Calculated properties

When InSbS2 [R-3m] is calculated with r2SCAN+rVV10, the magnetic moment per formula unit is 0.00 μB.
We ran HSE06+D3 on Sb2S2ICl [Pmc2_1] and found that its magnetic moment is 0.00 μB/formula unit.
When Y2Si3O9 [P63/mcm] is calculated with r2SCAN meta-GGA, the total magnetic moment per formula unit is 0.00 μB.
When ScCu4In [F-43m] is calculated with r2SCAN meta-GGA, the total spin moment is 0.00 μB per formula unit.
When PdZrF8 [Pca2_1] is calculated with r2SCAN+rVV10, the total spin moment is 0.00 μB per formula unit.
We ran r2SCAN+U on InW3O9 [P6mm] and found that its magnetic moment per formula unit is 0.35 μB.
When Mg5CuAg3 [P-31m] is calculated with r2SCAN meta-GGA, the net magnetic moment is 0.00 μB per formula unit.
When Fe2Pt3Co7 [C2/m] is calculated with r2SCAN+rVV10 (remark: another spin order may be lower), the magnetic moment is 20.75 μB/formula unit.
We ran DFT (PBEsol) on CaLaAg2O4 [P4/mmm] and found that its total magnetic moment is 0.00 μB/formula unit.
We ran r2SCAN meta-GGA on BaIrO5 [P-1] and found that its net magnetic moment per f.u. is 0.00 μ_B.
When HfFe2Al [Fm-3m] is calculated with TM (remark: other calculations of this phase find no net moment), the magnetic moment per formula unit is 0.89 μB.
We ran r2SCAN meta-GGA on Fe5IrSi2 [P-4m2] and found that its net moment is 11.77 μB/formula unit.
When Tb2Mg3Co2 [Cmmm] is calculated with r2SCAN meta-GGA (remark: 4f moments left out), the magnetic moment is 0.00 μB/formula unit.
When Li2SiS3 [Cc] is calculated with r2SCAN meta-GGA, the total magnetic moment is 0.00 μB/formula unit.
When AgZn2InTe4 [Pmn21] is calculated with r2SCAN+rVV10, the net moment is 0.00 μB/formula unit.
When CaFeO2Br [Cmcm] is calculated with r2SCAN+rVV10, the total spin moment is 0.00 μB per formula unit.